First-principles data

Compound, Space group, Theory, Result
PaOI2, R3m, r2SCAN+rVV10, "unit cell volume (hexagonal axes, Z = 3) 325.3 Å³"
As2Te2S, R-3m, rev-vdW-DF2, "unit cell volume (hexagonal axes, 15 atoms) 384.8 Å³"
CuAgCdSnSTe3, P1, HSE12s, volume of the conventional unit cell (Z = 1) 238.0 Å³; volume per atom 29.75 Å³
C15 ZrFe2, Fd-3m, EAM (force field), cell volume 328.2 Å³; number of atoms in the cell 24; volume per atom 13.67 Å³
HfSn3O8, I-42m, PET-OMat-S (machine-learned potential), unit cell volume 282.0 Å³; number of atoms in the cell 24
MgCaTe2, P4/mmm, r2SCAN-L, unit cell volume (Z = 1) 117.0 Å³
PtAl7, Cmmm, EAM (force field), unit cell volume (16 atoms) 252.8 Å³; volume per atom 15.80 Å³
body-centered cubic lanthanum, -, DFT (PBE), conventional cell volume 75.43 Å³; number of atoms in the cell 2